r²SCAN predicts that ZnSe (R3m) (at 300 K) has a lattice thermal conductivity (a) of 15 W/(m K), a lattice thermal conductivity (b) of 15 W/(m K) and a lattice thermal conductivity (c) of 14 W/(m K). When ZnSe (F-43m) is measured, the thermal conductivity is 0.19 W/(cm K), or 19 W/(m K) (300 K, lattice part) and the thermal conductivity is 0.19 W/(cm K) (298 K).
r²SCAN predicts that Gd2OS2 (P21/c) (at 600 K) has a lattice thermal conductivity (a) of 1.7 W/(m K), a lattice thermal conductivity (b) of 2.1 W/(m K) and a lattice thermal conductivity (c) of 1.8 W/(m K).
r²SCAN+rVV10 gives FeNbS<sub>5</sub> (P2<sub>1</sub>/m) (calculated at 600 K) (remark: metallic, and in good metals electrons carry most of the heat; the lattice part leaves out scattering by electrons, so may be too high) a lattice thermal conductivity (a) of 1.1 W/(m K), a lattice thermal conductivity (b) of 5.2 W/(m K) and a lattice thermal conductivity (c) of 1.1 W/(m K).
r²SCAN+U gives MnGaIrO<sub>6</sub> (C2/c) (calculated at 600 K) a lattice thermal conductivity (a) of 4.7 W/(m K), a lattice thermal conductivity (b) of 5.2 W/(m K) and a lattice thermal conductivity (c) of 3.9 W/(m K).
r²SCAN predicts that ZnPd2PtO6 (Cmmm) (at 600 K) has a lattice thermal conductivity of 7.6 W/(m K), an isotopically pure lattice thermal conductivity of 7.6 W/(m K), a lattice thermal conductivity in 100 nm grains of 5.3 W/(m K), a lattice thermal diffusivity of 2.2 mm²/s, an isochoric heat capacity of 3.44 MJ/(m³ K) and a heat capacity weighted anharmonic linewidth percent of frequency of 3.4.
r²SCAN+rVV10 predicts that SrIrCl6 (C2/c) (at 300 K) has a lattice thermal conductivity (a) of 0.70 W/(m K), a lattice thermal conductivity (b) of 0.58 W/(m K) and a lattice thermal conductivity (c) of 0.92 W/(m K).
r²SCAN gives Rb<sub>2</sub>Pt(IO<sub>3</sub>)<sub>6</sub> (R-3) (calculated at 300 K) a lattice thermal conductivity (a) of 1.4 W/(m K), a lattice thermal conductivity (b) of 1.4 W/(m K) and a lattice thermal conductivity (c) of 1.3 W/(m K).
r²SCAN gives Ta<sub>3</sub>S<sub>2</sub> (Aem2) (calculated at 600 K) (remark: metallic, and in good metals electrons carry most of the heat; the lattice part leaves out scattering by electrons, so may be too high) a lattice thermal conductivity of 6.2 W/(m K), an isotopically pure lattice thermal conductivity of 6.2 W/(m K), a lattice thermal conductivity in 100 nm grains of 3.9 W/(m K), a lattice thermal diffusivity of 2.8 mm²/s, an isochoric heat capacity of 2.20 MJ/(m³ K) and a heat capacity weighted anharmonic linewidth percent of frequency of 0.75.
r²SCAN predicts that Zn<sub>2</sub>GaPN<sub>4</sub> (I-4) (calculated at 600 K) has a lattice thermal conductivity of 18 W/(m K), an isotopically pure lattice thermal conductivity of 19 W/(m K), a lattice thermal conductivity in 100 nm grains of 8.6 W/(m K), a lattice thermal diffusivity of 5.3 mm²/s, an isochoric heat capacity of 3.45 MJ/(m³ K) and a heat capacity weighted anharmonic linewidth percent of frequency of 1.7.
r²SCAN predicts that K2NiF4-type Rb<sub>2</sub>MgF<sub>4</sub> (calculated at 300 K) has a lattice thermal conductivity of 3.4 W/(m K), an isotopically pure lattice thermal conductivity of 3.4 W/(m K), a lattice thermal conductivity in 100 nm grains of 2.5 W/(m K), a lattice thermal diffusivity of 1.5 mm²/s, an isochoric heat capacity of 2.29 MJ/(m³ K) and a heat capacity weighted anharmonic linewidth percent of frequency of 3.4.
r²SCAN+U gives cobalt antimonate (P-31m) (calculated at 600 K) a lattice thermal conductivity of 5.6 W/(m K), an isotopically pure lattice thermal conductivity of 5.6 W/(m K), a lattice thermal conductivity in 100 nm grains of 4.2 W/(m K), a lattice thermal diffusivity of 1.7 mm²/s, an isochoric heat capacity of 3.26 MJ/(m³ K) and a heat capacity weighted anharmonic linewidth percent of frequency of 2.4.
r²SCAN+rVV10 predicts that Ta<sub>2</sub>Sb<sub>2</sub>S<sub>7</sub> (Imm2) (calculated at 600 K) has a lattice thermal conductivity of 1.4 W/(m K), an isotopically pure lattice thermal conductivity of 1.4 W/(m K), a lattice thermal conductivity in 100 nm grains of 1.1 W/(m K), a lattice thermal diffusivity of 0.91 mm²/s, an isochoric heat capacity of 1.58 MJ/(m³ K) and a heat capacity weighted anharmonic linewidth percent of frequency of 4.2.
r²SCAN+U predicts that CaLaCrTiO<sub>6</sub> (Pc) (calculated at 300 K) has a lattice thermal conductivity of 4.9 W/(m K), an isotopically pure lattice thermal conductivity of 4.9 W/(m K), a lattice thermal conductivity in 100 nm grains of 3.1 W/(m K), a lattice thermal diffusivity of 1.8 mm²/s, an isochoric heat capacity of 2.81 MJ/(m³ K) and a heat capacity weighted anharmonic linewidth percent of frequency of 2.2.
r²SCAN+rVV10 predicts that KBa<sub>4</sub>Sb<sub>3</sub>O (I4/mcm) (calculated at 600 K) has a lattice thermal conductivity of 0.66 W/(m K), an isotopically pure lattice thermal conductivity of 0.67 W/(m K), a lattice thermal conductivity in 100 nm grains of 0.55 W/(m K), a lattice thermal diffusivity of 0.58 mm²/s, an isochoric heat capacity of 1.14 MJ/(m³ K) and a heat capacity weighted anharmonic linewidth percent of frequency of 4.7.
r²SCAN gives TaON (I41md) (at 600 K) a lattice thermal conductivity of 5.9 W/(m K), an isotopically pure lattice thermal conductivity of 5.9 W/(m K), a lattice thermal conductivity in 100 nm grains of 4.1 W/(m K), a lattice thermal diffusivity of 2.1 mm²/s, an isochoric heat capacity of 2.88 MJ/(m³ K) and a heat capacity weighted anharmonic linewidth percent of frequency of 5.2.
r²SCAN gives Cu3PSe2S2 (Pmn21) (at 300 K) a lattice thermal conductivity of 2.6 W/(m K), an isotopically pure lattice thermal conductivity of 2.6 W/(m K), a lattice thermal conductivity in 100 nm grains of 1.4 W/(m K), a lattice thermal diffusivity of 1.3 mm²/s, an isochoric heat capacity of 2.02 MJ/(m³ K) and a heat capacity weighted anharmonic linewidth percent of frequency of 3.5.